Simulation summary

LiZnInN2 [I212121, orthorhombic] / HSE06 / calculated Eg (direct) 1.06 eV / calculated band-gap energy (incl. SOC) 1.06 eV / density 5.96 g/cm^3 / decomposition energy ΔEd (compound minus competing phases) 90 meV atom⁻¹
Fr3V3O8 [P-3m1, trigonal] / r²SCAN+U / calculated Eg (direct) 1.43 eV / calculated band-gap energy (incl. SOC) 1.42 eV
FrTl3Cl4 [Cmmm] / HSE06 / calculated Eg (direct) 3.74 eV / calculated band-gap energy (incl. SOC) 3.39 eV / calculated SOC-corrected minimum direct gap 3.43 eV
Cr2SiO5 [P-1, triclinic] / HSE06 / calculated Eg (direct) 4.44 eV